Q: What does HSE06+D3 give for trigonal Sn3Hf2S2Se8 [P3m1, trigonal]?
A: The unit cell volume (Z = 1) is 384.5 Å³.

Task: estimate the PBEsol result for MgCdTe2 [I-42d].
Answer: unit cell volume 539.9 Å³ and number of atoms in the cell 16

Q: What does r²SCAN give for CrTi2N3 [P4/nmm]?
A: The unit cell volume (Z = 2) is 111.6 Å³ and the volume per atom is 9.300 Å³.

Task: estimate the MACE-MPA-0+D3(BJ) (machine-learned potential) result for Zn2PI [P3m1].
Answer: unit cell volume 101.4 Å³ and number of atoms in the cell 4

Task: estimate the LDA result for bcc elemental tantalum.
Answer: unit cell volume 34.61 Å³ and number of atoms in the cell 2

Task: estimate the r²SCAN result for tetragonal Zn4PdLa2Ge3 [P-4m2, tetragonal].
Answer: unit cell volume (10 atoms) 194.0 Å³

Task: estimate the PET-OMAD-S+D3(BJ) (machine-learned potential) result for HfZrS4 [P2/m].
Answer: unit cell volume 122.1 Å³ and number of formula units Z 1

Q: What does r²SCAN give for Mn2NBr [I-42d]?
A: The unit cell volume (Z = 4) is 294.9 Å³ and the volume per atom is 18.43 Å³.

Q: What does HSE06 give for rhombohedral Al3ScO6 [R3, rhombohedral]?
A: The unit cell volume (hexagonal axes) is 275.4 Å³ and the number of formula units Z is 3.

Task: estimate the PBEsol result for Fr6Se2IBr [P-6m2].
Answer: unit cell volume 561.8 Å³, number of atoms in the cell 10 and volume per atom 56.18 Å³

Q: What does RPBE give for tetragonal ordered Mg0.5Cd0.5O [P-4m2, tetragonal]?
A: The unit cell volume is 59.60 Å³, the number of atoms in the cell is 4 and the volume per atom is 14.90 Å³.

Q: What does PET-OMAD-S+D3(BJ) (machine-learned potential) give for triclinic SbTeS [P-1, triclinic]?
A: The unit cell volume (Z = 2) is 151.4 Å³ and the volume per atom is 25.24 Å³.

Task: estimate the r2SCAN+rVV10 result for trigonal Ni2BeO5 [P3m1, trigonal].
Answer: unit cell volume (Z = 1) 72.88 Å³

Q: What does PBEsol give for monoclinic Ru3Sr2O8 [C2/m, monoclinic] (remark: doubtful)?
A: The unit cell volume is 350.2 Å³, the number of formula units Z is 2 and the volume per atom is 13.47 Å³.

Task: estimate the r²SCAN result for tetragonal barium tritelluride [P-42_1m, tetragonal].
Answer: unit cell volume (8 atoms) 289.5 Å³

Q: What does PET-OMat-S (machine-learned potential) give for rhombohedral LiLaSTe [R-3m, rhombohedral]?
A: The unit cell volume (hexagonal axes, 24 atoms) is 668.7 Å³ and the volume per atom is 27.86 Å³.